According to DFT (r2SCAN), NaLiHSiB3O8 in P21/c has a volume of the unit cell of 591.0 Å³, a number of atoms in the cell of 60 and a volume per atom of 9.850 Å³.

According to DFT (r2SCAN), Cd2AlPaO6 in P21/c has a unit cell volume of 241.4 Å³ and a number of atoms in the cell of 20.

According to DFT (PBE), cubic Li₃Pb in Fm3̄m has a unit cell volume (16 atoms) of 300.7 Å³.

At the GAM level, hexagonal In₂Lu in P6/mmm shows a volume of the conventional unit cell of 76.88 Å³ and a number of atoms in the cell of 3.

At the PBE+D3(BJ) level, orthorhombic copper germanium selenide shows a cell volume of 260.6 Å³ and a number of atoms in the cell of 12.

At the DFT (PBE) level, monoclinic CGe₃Si₂Sn₂ in Cm shows a unit cell volume (Z = 2) of 353.5 Å³.

At the DFT (r2SCAN) level, La6Pt4Bi in Cmcm shows a unit cell volume of 1335 Å³ and a number of atoms in the cell of 44.

According to DFT (PBE), hexagonal GaInSe₃ in P6₃/mmc has a conventional cell volume of 259.1 Å³, a number of atoms in the cell of 10 and a volume per atom of 25.91 Å³.